Computed values

Q: What does r²SCAN + spin-orbit coupling give for C4H8Cl2O in C2/c?
A: The r²SCAN bandgap including SOC is 4.15 eV.